{"compound": "ZnAgAuHf", "space_group": "F-43m", "method": "DFT (PBEsol)", "unit cell volume [Å³]": 271.9, "number of formula units Z": 4, "volume per atom [Å³]": 16.99}
{"compound": "Sn2NiRuTa2", "space_group": "I-42d", "method": "DFT (PBEsol)", "unit cell volume (24 atoms) [Å³]": 440.4}
{"compound": "CrH2", "space_group": "I4/mmm", "method": "DFT (r2SCAN)", "cell volume V (Z = 2) [Å³]": 40.32}
{"compound": "CuCo2Y2", "space_group": "C2/c", "method": "DFT (r2SCAN)", "conventional cell volume (Z = 4) [Å³]": 360.2}
{"compound": "CdMg2CaTe4", "space_group": "I4/mmm", "method": "DFT (r2SCAN)", "cell volume (16 atoms) [Å³]": 456.8}
{"compound": "Cs2PtSb2", "space_group": "Cmcm", "method": "DFT (PBE)", "unit cell volume [Å³]": 828.8, "number of atoms in the cell": 20, "volume per atom [Å³]": 41.44}
{"compound": "W2SiC", "space_group": "P4/mmm", "method": "DFT (PBE)", "volume of the conventional unit cell (Z = 1) [Å³]": 52.85}
{"compound": "Zn2CaSr3", "space_group": "P4mm", "method": "DFT (r2SCAN)", "unit cell volume [Å³]": 213.3, "number of formula units Z": 1}
{"compound": "Zn3RhBa", "space_group": "C2/m", "method": "DFT (r2SCAN)", "unit-cell volume [Å³]": 436.6, "number of atoms in the cell": 20}
{"compound": "Cu4Ca2GeAs3", "space_group": "P-4m2", "method": "DFT (PBEsol)", "conventional cell volume [Å³]": 170.4, "number of atoms in the cell": 10}
{"compound": "Si2O3S2", "space_group": "C2/c", "method": "DFT (r2SCAN)", "volume of the conventional unit cell [Å³]": 488.6, "number of atoms in the cell": 28}
{"compound": "AgSr2O2Br", "space_group": "R-3m", "method": "SOGGA", "conventional cell volume (hexagonal axes) [Å³]": 405.2, "number of atoms in the cell": 18}
{"compound": "ZnPb3Se4", "space_group": "P-43m", "method": "DFT (PBEsol)", "volume of the unit cell [Å³]": 271.9, "number of atoms in the cell": 8}
{"compound": "InSm7Tl8Se16", "space_group": "C2/m", "method": "r2SCAN+rVV10", "unit cell volume (Z = 2) [Å³]": 1883}
{"compound": "Sr6Te5", "space_group": "C2/m", "method": "r2SCAN+rVV10", "cell volume V (Z = 2) [Å³]": 869.0}
{"compound": "Cu2Fr2Br3Cl3", "space_group": "R-3m", "method": "DFT (PBEsol)", "unit cell volume (hexagonal axes) [Å³]": 766.9, "number of formula units Z": 3}